Compound; Space group; Method; Frequency of the highest polar LO mode [cm^-1]
triclinic arsenic triselenide; P-1, no. 2; r²SCAN and r²SCAN+rVV10; 277